Crystal, Case, Method, Remark, Only stable charge state [e]
monoclinic gallium oxide, Cl_{O}-Sn_{Ga}, HSE06, shallow levels aren't counted, 2